formula & space group & case & theory & remark & result \\
\hline
IrRu4Ag & P3m1, no. 156 & same cell size and shape as IrCo4Ag & PBEsol & - & average DOS within approximately ±0.2 eV of the Fermi level 0.735 states/eV per atom; Hill shear modulus 218.1 GPa; isotropic Young's modulus in the Voigt–Reuss–Hill (VRH) scheme 575.9 GPa; single-crystal elastic constant C11 900.0 GPa; single-crystal elastic constant C12 369.2 GPa; single-crystal elastic constant C13 336.9 GPa \\
Ag2AuCu5 & Amm2 & - & LDA & - & average DOS within approximately ±0.2 eV of the Fermi level 0.275 states/eV per atom \\
WReS4 & - & two-dimensional structure & PBEsol & - & average DOS within approximately ±0.2 eV of the Fermi level 0.483 states/eV per atom \\
CaAgZnSi2 & I-4m2, no. 119 & (001) plane strained biaxially by +3% & OFR2 & - & average DOS within approximately ±0.2 eV of the Fermi level 0.223 states/eV per atom; mean in-plane stress σ∥ (positive = tensile) 4.107 GPa \\
IrPt8 & I4/mmm & (110) surface, 17.6 Å film & HSE06 & - & average DOS within approximately ±0.2 eV of the Fermi level 1.225 states/eV per atom \\
LaGaAl3(100) surface & I4mm, no. 107 & 6.4 Å slab & LDA & - & average DOS within approximately ±0.2 eV of the Fermi level 0.350 states/eV per atom \\
SrScSb & I4/mmm & - & v2-sregTM & - & average DOS within approximately ±0.2 eV of the Fermi level 1.268 states/eV per atom \\
TaAlGe & I4mm, no. 107 & - & r2SCAN & - & average DOS within approximately ±0.2 eV of the Fermi level 0.740 states/eV per atom; ⟨vF⟩ 3.936 10⁵ m/s \\
V2MoZn & P4/nmm, no. 129 & - & r2SCAN+D3(BJ) & - & average DOS within approximately ±0.2 eV of the Fermi level 0.697 states/eV per atom; near-EF spin polarization 32.37 %; maximum spin magnetic moment on a single atom 1.322 μB \\
ScRhPt2 & P4/mmm, no. 123 & - & PBEsol+SOC & - & average DOS within approximately ±0.2 eV of the Fermi level 0.838 states/eV per atom \\
Ru5NiCu4 & P3m1, no. 156 & - & HSEsol & - & average DOS within approximately ±0.2 eV of the Fermi level 0.427 states/eV per atom; near-EF spin polarization -16.15 % \\
Fe2AlS2 & I4/mmm & on the lattice of Fe2TlS2 & PBEsol & - & average DOS within approximately ±0.2 eV of the Fermi level 0.314 states/eV per atom \\
La2Pt3Hg3 & Amm2, no. 38 & - & optB88-vdW & - & average DOS within approximately ±0.2 eV of the Fermi level 0.508 states/eV per atom \\
La2Cr2O3Se2 & I4/mmm, no. 139 & same cell size and shape as La2Cr2O3S2 & r2SCAN & - & average DOS within approximately ±0.2 eV of the Fermi level 0.238 states/eV per atom; near-EF spin polarization 97.84 %; maximum spin magnetic moment on a single atom 3.262 μB \\
ordered WGe0.2Si0.8 & P4/mmm, no. 123 & - & TM & doubtful & average DOS within approximately ±0.2 eV of the Fermi level 0.910 states/eV per atom \\
Mn2Pd6Ag(100) surface & C2/m, no. 12 & 12.3 Å slab & r2SCAN & not the ground state & average DOS within approximately ±0.2 eV of the Fermi level 0.552 states/eV per atom; near-EF spin polarization -21.76 %; maximum spin magnetic moment on a single atom 4.394 μB \\
NbTiMo4 & Cmmm & - & BEEF-vdW & - & average DOS within approximately ±0.2 eV of the Fermi level 0.612 states/eV per atom \\
CoTeI & Pmmn, no. 59 & under an applied pressure of 2 GPa & LDA & - & average DOS within approximately ±0.2 eV of the Fermi level 0.564 states/eV per atom \\
NiAs-type palladium monotelluride & - & - & HSE12 & - & average DOS within approximately ±0.2 eV of the Fermi level 0.329 states/eV per atom; ⟨vF⟩ 7.995 10⁵ m/s \\
CaNiPN & P4/nmm, no. 129 & - & LDA & - & average DOS within approximately ±0.2 eV of the Fermi level 0.399 states/eV per atom \\
La2Pd4GeSb3 & P-4m2 & - & PBEsol & doubtful & average DOS within approximately ±0.2 eV of the Fermi level 0.377 states/eV per atom \\
Fe3Pd & Pmmn, no. 59 & - & HSEsol & - & average DOS within approximately ±0.2 eV of the Fermi level 0.373 states/eV per atom; near-EF spin polarization -39.52 %; maximum spin magnetic moment on a single atom 3.395 μB \\
Ba4Pt & Pm-3m & +1.5% biaxial strain in the (001) plane & PBEsol & - & average DOS within approximately ±0.2 eV of the Fermi level 0.770 states/eV per atom; strain energy Es 2.833 meV/atom; mean in-plane stress σ∥ (positive = tensile) 0.595 GPa \\
La2AgSi & Pmmm, no. 47 & - & HSE06 & - & average DOS within approximately ±0.2 eV of the Fermi level 0.527 states/eV per atom; ⟨vF⟩ 4.507 10⁵ m/s; Hill shear modulus 21.08 GPa; isotropic Young's modulus in the Voigt–Reuss–Hill (VRH) scheme 56.21 GPa; Hill-averaged Poisson ratio 0.333; speed of sound (longitudinal, polycrystalline) 3.612 km/s \\